Simulation summary

| formula | symmetry | system | functional | result |
|---|---|---|---|---|
| KRbCsI3 | P21/m | - | r2SCAN+rVV10 | theoretical band gap 4.02 eV |
| Sr3BN3 | P4/mmm | - | HSE06+SOC | intrinsic Seebeck coefficient at 900 K -311 uV/K |
| GdMg2 | Fd-3m | - | DFT (r2SCAN) | spectral reflectance R(λ) at 450 nm 48 %; spectral reflectance R(λ) at 550 nm 55 %; spectral reflectance R(λ) at 633 nm 61 %; spectral reflectance R(λ) at 650 nm 63 % |
| RbHf12B16Bi7 | P3m1 | - | r2SCAN+rVV10 | theoretical band gap 0.00 eV |
| In4Ni2Mg3 | C2/m | - | DFT (r2SCAN) | unscreened Drude plasma energy 5.38 eV; lowest principal unscreened plasma frequency 4.96 eV; lowest plasmon energy 11.63 eV; plasmonic quality factor −ε1/ε2 at 633 nm 0.54; solar absorptance of an opaque sample 30 %; daylight transmission at 10 nm thickness 18 % |
| Pd9Sb2Te | P4/mmm | - | DFT (r2SCAN) | mean Pd Bader volume 16.0 Å³; mean Sb Bader volume 17.0 Å³; mean Te Bader volume 20.4 Å³ |
| ZnRu5Zr6 | Immm | - | DFT (r2SCAN) | formation energy from the elements -0.62 eV/atom |
| C10H8Cl2AgI2N2 | P-1 | -2.4% biaxial strain in the (001) plane | HSE06+D3(BJ) | volume per atom 13.1 Å3/atom |
| GaCdAgTe3 | Cm | - | DFT (r2SCAN) | formation energy from the elements -0.39 eV/atom |
| Ir2Mo | Pnma | - | DFT (r2SCAN) | minimum molybdenum–iridium bond distance d_min 2.69 Å |
| Nb4NiC2S4 | P2/m | - | DFT (r2SCAN) | g(EF) 0.29 per eV per atom |
| cubic perovskite CsCdF3 | Pm-3m | - | DFT (r2SCAN) | static k value 8.1 |